{"formula": "Ni12AlP3", "sg": "P4/mmm", "xc": "r²SCAN+rVV10", "volume of the conventional unit cell (Z = 1) [Å³]": 166.0}
{"formula": "HfTa", "sg": "Fd-3m", "xc": "SCAN+rVV10", "volume of the conventional unit cell [Å³]": 303.8, "number of formula units Z": 8}
{"formula": "ScMo2B4", "sg": "Immm", "xc": "DFT-PBEsol", "volume of the conventional unit cell (14 atoms) [Å³]": 137.5}
{"formula": "TiPtIn", "sg": "P63/mmc", "xc": "DFT (LDA)", "volume of the conventional unit cell [Å³]": 99.41, "number of formula units Z": 2}
{"formula": "Zr3Cu2Tl2", "sg": "Cmmm", "xc": "DFT-r2SCAN", "volume of the conventional unit cell [Å³]": 273.1, "number of formula units Z": 2}
{"formula": "InGa2N2As", "sg": "I-4m2", "xc": "PBE+D3(BJ)", "volume of the conventional unit cell (Z = 2) [Å³]": 198.6}
{"formula": "In4P2AsSb", "sg": "Amm2", "xc": "DFT-PBE", "volume of the conventional unit cell [Å³]": 473.8, "number of formula units Z": 2, "volume per atom [Å³]": 29.61}
{"formula": "MgSb2O6", "sg": "C2/m", "xc": "SevenNet-l3i5 (machine-learned potential)", "volume of the conventional unit cell (18 atoms) [Å³]": 231.9, "volume per atom [Å³]": 12.88}
{"formula": "AgCuZnSiTe4", "sg": "I-4", "xc": "r²SCAN+D4", "volume of the conventional unit cell [Å³]": 445.2, "number of atoms in the cell": 16}
{"formula": "NaAu5Zn", "sg": "I-4m2", "xc": "BLYP", "volume of the conventional unit cell [Å³]": 287.6, "number of atoms in the cell": 14}
{"formula": "ordered ZnS0.75Se0.25", "sg": "Pmn21", "xc": "PET-OMat-S (machine-learned potential)", "volume of the conventional unit cell [Å³]": 336.5, "number of atoms in the cell": 16}
{"formula": "TaMoCo4", "sg": "F-43m", "xc": "EAM (force field)", "volume of the conventional unit cell (24 atoms) [Å³]": 311.3}
{"formula": "GaAl3Sb3As", "sg": "Pmm2", "xc": "DFT-HSE06", "volume of the conventional unit cell [Å³]": 220.9, "number of formula units Z": 1, "volume per atom [Å³]": 27.62}
{"formula": "HfCuAl5", "sg": "P4/mmm", "xc": "DFT-r2SCAN", "volume of the conventional unit cell [Å³]": 114.8, "number of formula units Z": 1, "volume per atom [Å³]": 16.40}
{"formula": "TlCr5Se8", "sg": "C2/m", "xc": "r²SCANh", "volume of the conventional unit cell [Å³]": 609.8, "number of formula units Z": 2}
{"formula": "KClF", "sg": "I4/mmm", "xc": "mBEEF", "volume of the conventional unit cell [Å³]": 271.8, "number of formula units Z": 4, "volume per atom [Å³]": 22.65}
{"formula": "C40 TaSi2", "xc": "DFT-PBEsol", "volume of the conventional unit cell [Å³]": 128.7, "number of atoms in the cell": 9}
{"formula": "NiZnO2", "sg": "P1", "xc": "rigid-ion Morse (force field)", "remark": "doubtful: it relaxed to a cell whose proportions differ from the given one's by over 8%", "volume of the conventional unit cell (Z = 2) [Å³]": 86.83, "volume per atom [Å³]": 10.85}
{"formula": "Sr3Ca2Si5", "sg": "Cmcm", "xc": "DFT-r2SCAN", "volume of the conventional unit cell [Å³]": 1043, "number of formula units Z": 4}
{"formula": "Cd3SiO5", "sg": "P4/nmm", "xc": "MACE-MPA-0+D3(BJ) (machine-learned potential)", "volume of the conventional unit cell [Å³]": 236.9, "number of atoms in the cell": 18}
{"formula": "Ag2ZnSnSe3Te", "sg": "Cm", "xc": "DFT (LDA)", "volume of the conventional unit cell (16 atoms) [Å³]": 427.8}
{"formula": "Rb2Zn2PAs", "sg": "P-6m2", "xc": "WC", "volume of the conventional unit cell [Å³]": 159.9, "number of formula units Z": 1}
{"formula": "BaIr2In9", "sg": "P6/mmm", "xc": "DFT-PBEsol", "volume of the conventional unit cell (12 atoms) [Å³]": 291.1, "volume per atom [Å³]": 24.26}
{"formula": "LiSbO3", "sg": "Pnna", "xc": "DFT-r2SCAN", "volume of the conventional unit cell (Z = 4) [Å³]": 216.6, "volume per atom [Å³]": 10.83}